FeCo3Ni8 in No. 162, (10-10) surface plane, 3.7 Å film by PBEsol+SOC → near-Fermi-level density of states (DOS, window half-width ≈ 0.2 eV) 1.566 states/eV per atom, maximum spin magnetic moment on a single atom 2.732 Bohr magnetons, max. abs. orbital moment on a single atom 0.109 Bohr magnetons
CrIr3 in No. 221, +3% uniaxial strain along [111] by vdW-DF → near-Fermi-level density of states (DOS, window half-width ≈ 0.2 eV) 0.819 states/eV per atom, average band velocity magnitude at EF 5.218 10⁵ m/s, spin polarization ratio near the Fermi energy 38.71 %, maximum spin magnetic moment on a single atom 2.010 Bohr magnetons, E(ε) − E(0) 19.77 meV atom⁻¹, stress along the uniaxial loading direction (positive for tension) 13.91 GPa
ordered WSe0.5Te1.5 in No. 6 by rVV10 → near-Fermi-level density of states (DOS, window half-width ≈ 0.2 eV) 0.232 states/eV per atom, polycrystalline shear modulus in the Voigt-Reuss-Hill approximation 21.61 GPa, Hill Young's modulus EH 55.41 GPa, VRH Poisson's ratio 0.282
HgNi in No. 221 by WC → near-Fermi-level density of states (DOS, window half-width ≈ 0.2 eV) 0.629 states/eV per atom, average band velocity magnitude at EF 5.317 10⁵ m/s